When BiF3 (R-3) is calculated with PBE, the net moment per formula unit is 0.00 μB.
We ran r2SCAN+U on Mo2O3 (Pbcn) and found that its net moment per formula unit is 0.00 μB.
When Li₃SiTe₃ (C2/m) is calculated with r2SCAN+rVV10, the net moment per formula unit is 0.00 μB.
We ran PBE on Ir₂NiSi (Pnma) and found that its net moment per formula unit is 0.00 μB.
We ran r2SCAN+U on Li₄Ni₃Ti₃Sb₂O₁₆ (C2/m) and found that its net moment per formula unit is 0.00 μB.
When SrInSiH (P3̄m1) is calculated with r2SCAN+rVV10, the net moment per formula unit is 0.00 μB.
When ErZrRu₂ (Fm3̄m) is calculated with r2SCAN+U (remark: 4f moments left out), the net moment per formula unit is 0.00 μB.
When Pt₅PdNi₆ (Immm) is calculated with r2SCAN+rVV10, the net moment per formula unit is 7.70 μB.
When CrTa₂Te₂Se₄ (Pc) is calculated with r2SCAN+rVV10, the net moment per formula unit is 0.02 μB.
When LiBe(BH₄)H₂ (Cc) is calculated with PBE, the net moment per formula unit is 0.00 μB.
When IrCoGe (P4/nmm) is calculated with r2SCAN (remark: doubtful: the cells may be in different spin or electronic states, so their differences needn't come from the stated change; another spin order may be lower), the net moment per formula unit is 1.84 μB.
We ran r2SCAN on InN₃ (R3̄m) and found that its net moment per formula unit is 0.00 μB.
We ran r2SCAN on calcium fluoride (Pn3̄m) and found that its net moment per formula unit is 0.00 μB.
We ran r2SCAN+rVV10 on Ba₃VSe₅ (P6₃/mcm) (remark: the magnetic order is undecided) and found that its net moment per formula unit is 2.33 μB.
We ran r2SCAN on Fe2RhGe (F-43m) and found that its net moment per formula unit is 5.43 μB.
When Cu₂FeAlO₄ (P3̄m1) is calculated with r2SCAN (remark: doubtful: the run may have ended in a false, metastable or unconverged electronic or spin state; other calculations of this phase find no net moment), the net moment per formula unit is 2.65 μB.